First-principles data

Task: estimate the PBE result for tetragonal La2MgO2Se2 in No. 137.
Answer: unit cell volume 310.0 Å³ and number of atoms in the cell 14

Q: What does PBE give for K2LaIO6 in Fm-3m?
A: The unit cell volume (Z = 4) is 630.4 Å³.